Computed values

## Mo2NiB2 (molybdenum nickel boride) (P4/mbm)
r2SCAN meta-GGA results
mean ε2 over 800–2500 nm (interband only, no Drude term): 41

## Cu5Cr2O2(PO4)4 (C2/m)
r²SCAN+U results
Vzz(Cr): -3.42 ×10²¹ V/m²
EFG asymmetry parameter η at the Cr site: 0.59
magnitude of the Cr quadrupole coupling constant: 12.4 MHz
highest zero-field quadrupole resonance frequency of the Cr nuclei: 6.56 MHz